tetragonal CaAuMnSi₂ (I4̄m2, #119) was studied in r2SCAN, where its conventional cell volume (Z = 2) equals 182.6 Å³ and its volume per atom equals 18.26 Å³.

Within PET-OMat-S (machine-learned potential), hexagonal BaAuGe (P6̄m2, #187) is found to have a conventional cell volume of 86.51 Å³ and a number of formula units Z of 1.

orthorhombic Hf₃TiO₈ (Cmmm, #65) was studied in SevenNet-l3i5 (machine-learned potential), where its unit cell volume (24 atoms) equals 252.6 Å³ and its volume per atom equals 10.52 Å³.

Within r2SCAN, cubic Pt₂HfAl (Fm3̄m, #225) is found to have a cell volume of 264.5 Å³, a number of atoms in the cell of 16 and a volume per atom of 16.53 Å³.

Within PET-OMat-S (machine-learned potential), trigonal B₃PAsSb (P3m1, #156) is found to have a cell volume V of 88.05 Å³ and a number of atoms in the cell of 6.

Within r2SCAN+U+rVV10, orthorhombic caesium tetrachloroferrate(III) (Pnma, #62) is found to have a unit-cell volume (Z = 4) of 756.5 Å³.

Within PBE, tetragonal NaMgSb (P4/nmm, #129) is found to have a volume of the conventional unit cell (Z = 2) of 167.3 Å³.

tetragonal FePt₃Ni₁₂ (P4/mmm, #123) was studied in EAM (force field), where its unit-cell volume (16 atoms) equals 181.1 Å³.

trigonal In₂Hf₃N₄ (P3̄m1, #164) was studied in r2SCAN, where its unit cell volume equals 121.7 Å³ and its number of atoms in the cell equals 9.

triclinic Rb₂K₂In₂O₃ (P1̄, #2) was studied in optB86b-vdW, where its cell volume (9 atoms) equals 221.0 Å³ and its volume per atom equals 24.55 Å³.

Within optB88-vdW, cubic CaZrO3 (Pm-3m) is found to have a unit cell volume of 70.00 Å³ and a number of formula units Z of 1.

triclinic Nb₂SiO₅ (P1̄, #2) was studied in r2SCAN, where its volume of the conventional unit cell (32 atoms) equals 379.8 Å³ and its volume per atom equals 11.87 Å³.

Within r2SCAN, tetragonal Ba₂Ir₃PtSb₄ (P4̄m2, #115) is found to have a cell volume (Z = 1) of 234.6 Å³.

Within r2SCAN+rVV10, rhombohedral Sc₆IrO₁₂ (R3̄, #148) is found to have a cell volume V (hexagonal axes, Z = 3) of 639.0 Å³.

orthorhombic SnSiO₄ (Cmmm, #65) was studied in LDA, where its unit cell volume equals 117.0 Å³ and its number of atoms in the cell equals 12.

Within r2SCAN, trigonal MgPdC (P3, #143) is found to have a cell volume V (Z = 24) of 899.3 Å³ and a volume per atom of 12.49 Å³.